We ran r2SCAN on the Sc-Cu-Ag-Zn compound ScCuAgZn in No. 216 and found that its formation energy is -0.20 eV/atom.

We ran r2SCAN+rVV10 on rubidium yttrium copper bromide (RbYCuBr5) in No. 15 and found that its mean Bader charge (Rb) is 0.86 e, its mean Bader charge (Y) is 2.08 e, its mean Bader charge (Cu) is 0.57 e and its mean Bader charge (Br) is -0.70 e.

We ran r2SCAN on the (001) surface of Cu2Al in Cmcm (8.5 Å film) and found that its surface energy is 1.31 J/m2.

We ran r2SCAN on AuAsO3 in No. 12 and found that its shortest distance between two atoms is 1.805 Å.

We ran r2SCAN on tin-119 Mössbauer spectra of La-Ir-Pd-Sn compound La3Ir2PdSn3 in No. 189 and found that its isomer shift against CaSnO3 or SnO2 (Sn) is 1.84 mm/s, its quadrupole splitting (Sn) is -0.83 mm/s, its field gradient Vzz (Sn) is 9.95 ×10²¹ V/m² and its field gradient's asymmetry (Sn) is 0.08.

When Y4C2F in No. 166 is calculated with HSE06, the magnetic moment is 0.00 μB/atom.

When Bi2YO4Br in No. 123 is calculated with r2SCAN (remark: without LO-TO splitting), the highest zone-center phonon is 543 cm-1.

When Tl3PS4(011) surface in No. 62 (outermost layer S, subsurface Tl) is calculated with r2SCAN+rVV10, the outer atoms move out from slab middle (S) is -0.07 Å.

We ran r2SCAN+rVV10 on a learned potential's paths on Te migration by the vacancy mechanism in BiSb3Te6 in R-3m (charge: -2, path: the easiest) and found that its migration barrier is 1.00 eV.

When NiYBC in No. 129 is calculated with r2SCAN, the magnetic moment is 0.00 μB/atom.

We ran r2SCAN+rVV10 on magnesium carbide (MgC) in No. 143 and found that its calculated band gap is 0.00 eV.

We ran r2SCAN on ZnCN2 in No. 166 (remark: doubtful) and found that its hole mass (harmonic mean over directions) is 0.875 m_e.

We ran r2SCAN on silver gold telluride (Ag4Au4Te) in No. 139 and found that its absorption of a small sphere in water (400 to 700 nm) is 20 μm²/μm³ and its absorption of a small sphere in water (700 to 1350 nm) is 4.2 μm²/μm³.

When CsCl-type CoTi is calculated with r2SCAN, the density is 6.65 g/cm³, the energy above competing phases is -78 meV/atom, the cohesive energy is 5.11 eV/atom and the states at Fermi level is 0.58 per eV per atom.

We ran r2SCAN on Sc6ZnTe2 in P-62m and found that its elastic constant (C11) is 141 GPa, its elastic constant (C12) is 51.5 GPa, its elastic constant (C13) is 45.4 GPa, its elastic constant (C33) is 105 GPa and its elastic constant (C44) is 59.8 GPa.

We ran r2SCAN+U+rVV10 on cesium iron bromide (Cs3Fe2Br9) in No. 194 and found that its field gradient Vzz (Fe) is 1.71 ×10²¹ V/m² and its field gradient's asymmetry (Fe) is 0.02.

We ran r2SCAN on ordered LaIr2In0.5Ga1.5 in No. 115 and found that its plasma frequency is 3.72 eV, its rms Fermi velocity is 5.16 ×10⁵ m/s, its resistivity times mean free path is 18.9 ×10⁻¹⁶ Ω m², its lowest plasma frequency is 3.18 eV, its highest plasma frequency is 3.96 eV and its resistivity times mean free path along best axis is 16.4 ×10⁻¹⁶ Ω m².

When niobium vanadium silicide (Nb2VSi6) in No. 21 is calculated with r2SCAN, the elastic constant (C11) is 381 GPa, the elastic constant (C12) is 74.1 GPa, the elastic constant (C13) is 69.2 GPa, the elastic constant (C22) is 344 GPa, the elastic constant (C23) is 93.6 GPa and the elastic constant (C33) is 462 GPa.

When PuC10O2N2H10Cl4 in No. 2 is calculated with r2SCAN+rVV10, the elastic constant (C11) is 25.2 GPa, the elastic constant (C12) is 18.0 GPa, the elastic constant (C13) is 16.6 GPa, the elastic constant (C22) is 35.0 GPa, the elastic constant (C23) is 21.5 GPa and the elastic constant (C33) is 22.9 GPa.

When palladium platinum selenide (PdPtSe4) in No. 12 is calculated with r2SCAN+rVV10, the layer electron affinity is 4.95 eV, the layer thickness between outermost nuclei is 2.66 Å, the layer strain when freed is -1.9 %, the layer spacing in the crystal is 5.02 Å and the shortest contact between layers is 3.23 Å.

We ran GFN1-xTB (tight binding) on titanium carbide (Ti2C) in No. 141 and found that its volume is 12.8 Å³/atom.

We ran PET-OMAD-S (machine-learned potential) on zinc aluminum boride (ZnAl2B6) in No. 191 and found that its lowest optical phonon at the zone centre (negative if imaginary) is 151.7 cm⁻¹.

We ran r2SCAN+SOC on BaSc2O7B2 in No. 155 and found that its r2SCAN gap with the coupling is 4.64 eV.

When the Hf-Ni-Bi compound HfNiBi in No. 216 ((110) in-plane biaxial strain of +1.5%) is calculated with WC, the density of states within about 0.2 eV of the Fermi level is 0.608 states/eV per atom and the mean Fermi velocity is 4.651 10⁵ m/s.